We ran PBEsol on a niobium substitutional on tungsten (Nb_W) in monoclinic SrWGaO5 in C2/c, no. 15 (sublattice concentration 1/4) and found that its average DOS within approximately ±0.4 eV of the Fermi level is 0.306 states/eV per atom. When orthorhombic MnFe3Co3 in Fmm2, no. 42 is calculated with r2SCAN, the average DOS within approximately ±0.4 eV of the Fermi level is 0.626 states/eV per atom, the spin polarisation near the Fermi level is -17.42 % and the maximum spin magnetic moment on a single atom is 2.773 Bohr magnetons. When a hafnium substitutional on tungsten (Hf_W) (site 2 of 2) in hexagonal W4Mo3C7 in P-6m2, no. 187 (dopant: Hf, 8.33%) is calculated with WC, the average DOS within approximately ±0.4 eV of the Fermi level is 0.252 states/eV per atom. We ran HSE06 on cubic Mn4FeRu3Ni4Ga4 in P-43m, no. 215 (under uniaxial strain of +1.5% in the [111] direction) and found that its average DOS within approximately ±0.4 eV of the Fermi level is 0.331 states/eV per atom, its spin polarisation near the Fermi level is 10.85 % and its maximum spin magnetic moment on a single atom is 3.972 Bohr magnetons. When orthorhombic Ti3NiPd2Ge3 in Amm2, no. 38 is calculated with r2SCAN+rVV10, the average DOS within approximately ±0.4 eV of the Fermi level is 0.590 states/eV per atom and the TiPdGe–TiNiGe mixing energy (P-62m endmembers as reference) is 2.662 meV atom⁻¹. We ran WC on cubic Co21B6Ge2 in Fm-3m, no. 225 and found that its average DOS within approximately ±0.4 eV of the Fermi level is 1.147 states/eV per atom, its spin polarisation near the Fermi level is -28.69 % and its maximum spin magnetic moment on a single atom is 1.439 Bohr magnetons. When triclinic TaVSn2Se8 in P-1, no. 2 is calculated with HSE06+D3(BJ) (remark: doubtful: the average over energy may be far from the value at the Fermi level itself, and can even change the other way), the average DOS within approximately ±0.4 eV of the Fermi level is 0.114 states/eV per atom. We ran rev-vdW-DF2 on orthorhombic GeSi9C2 in Pmm2, no. 25 (uniaxial ε_[100] = +2.4%, ε_⊥ = 0) and found that its average DOS within approximately ±0.4 eV of the Fermi level is 0.045 states/eV per atom. When trigonal Mn3NbHg8 in P3m1, no. 156 (at 10 gigapascals) is calculated with PBEsol, the average DOS within approximately ±0.4 eV of the Fermi level is 0.556 states/eV per atom, the spin polarisation near the Fermi level is -24.17 % and the maximum spin magnetic moment on a single atom is 3.870 Bohr magnetons. When Nb5Ge3 in I4/mcm is calculated with optB86b-vdW, the average DOS within approximately ±0.4 eV of the Fermi level is 0.459 states/eV per atom. When orthorhombic Ti3NbMn4 in Fmmm, no. 69 is calculated with mBEEF, the average DOS within approximately ±0.4 eV of the Fermi level is 1.094 states/eV per atom. We ran r2SCAN on triclinic Fe10CoPt in P-1, no. 2 and found that its average DOS within approximately ±0.4 eV of the Fermi level is 0.453 states/eV per atom, its spin polarisation near the Fermi level is -44.40 % and its maximum spin magnetic moment on a single atom is 2.923 Bohr magnetons. We ran r2SCAN on monoclinic AgBi2F8 in C2/m, no. 12 and found that its average DOS within approximately ±0.4 eV of the Fermi level is 0.288 states/eV per atom. We ran PBEsol on tetragonal ZrTaV2GeSi in P4mm, no. 99 (1:1 superlattice) and found that its average DOS within approximately ±0.4 eV of the Fermi level is 0.487 states/eV per atom. When hexagonal Sc3PdGa5 in P-62m, no. 189 is calculated with r2SCAN+SOC, the average DOS within approximately ±0.4 eV of the Fermi level is 0.265 states/eV per atom. We ran HSE06 on trigonal Ta2TiCo9 in P-3m1, no. 164 and found that its average DOS within approximately ±0.4 eV of the Fermi level is 0.262 states/eV per atom.